Computed values

Q: What does r²SCAN give for cubic Sr₃GeO₅ (P-43m) (remark: signs depend on the cell's orientation)?
A: The electronic part of the linear electro-optic coefficient r41 is -1.38 pm/V.